{"compound": "PtVTi₂N", "space_group": "P4/mmm", "system": "under biaxial strain of -1% in the (110) plane", "method": "r2SCAN", "relative change in the (110) interplanar spacing [%]": 0.754}